Calculations on C₂₂H₁₂S₄ (P-1, triclinic) with HSE06+D3(BJ) (remark: doubtful: the cell isn't fully relaxed) yield a unit cell volume of 816.9 Å³ and a number of formula units Z of 2.

Calculations on CdZn3O4 (Cm) with SevenNet-l3i5 (machine-learned potential) yield a cell volume V (16 atoms) of 216.0 Å³.

Calculations on InGa2Al3P6 (P-4m2) with LAK yield a conventional cell volume (Z = 1) of 260.9 Å³ and a volume per atom of 21.74 Å³.

With rVV10, we obtain for C₆H₁₂O₂ (P-1, triclinic) a unit cell volume of 326.4 Å³, a number of atoms in the cell of 40 and a volume per atom of 8.161 Å³.

With hybrid DFT (HSE06), we obtain for Ca₄CdAg₃ (Im-3m, cubic) a conventional cell volume (16 atoms) of 431.7 Å³.

With DFT (r2SCAN), we obtain for Ta₄Co₃IrGe₄ (Pm, monoclinic) a volume of the conventional unit cell (Z = 1) of 170.9 Å³.

Calculations on SrZn₂O₃ (Immm, orthorhombic) with DFT (r2SCAN) yield a volume of the unit cell of 147.7 Å³ and a number of formula units Z of 2.

With DFT (PBEsol), we obtain for BaCaAuSb (F-43m) a unit cell volume of 473.4 Å³, a number of formula units Z of 4 and a volume per atom of 29.59 Å³.